Formula & Space group & Method & Remark & Result \\
\hline
Mn3VSe8 & P-3m1 & HSE06 & another spin order may be lower & magnetic moment per formula unit 10.07 μB \\
FeMo7S16 & P-6m2, no. 187 & r2SCAN+rVV10 & the magnetic order is undecided & net moment per formula unit 2.01 μB \\
Hg2Ta3Se6 & R3m & r2SCAN+rVV10 & the magnetic order is undecided & magnetic moment per formula unit 2.16 μB \\
PdCo2 & P-3m1, no. 164 & PW91 & - & magnetic moment per formula unit 3.70 μB \\
RhMn3Ag2 & Pm, no. 6 & HSE06 & another spin order may be lower & total spin moment per formula unit 4.46 μB \\
Ra2SrWO6 & C2/m & r²SCAN & - & magnetic moment 0.00 μB per formula unit \\
In4GeBi4 & I4/m, no. 87 & r2SCAN+rVV10 & - & magnetic moment 0.00 μB/formula unit \\
ScFeAl2 & P4/mmm, no. 123 & r²SCAN & another spin order may be lower & magnetic moment 2.85 μB per formula unit \\
Ag4CoO3 & Cc, no. 9 & PBE+U & another spin order may be lower & total spin moment per formula unit 2.99 μB \\
tetragonal perovskite SrRuO3 & I4/mcm, no. 140 & WC & - & magnetic moment per formula unit 1.58 μB \\
Au2MnZrSe4 & Fmm2, no. 42 & PBEsol & - & total spin moment 0.00 μB per formula unit \\
CaEu3Sn8 & P-3m1, no. 164 & r²SCAN & another spin order may be lower & magnetic moment 21.10 μB per formula unit \\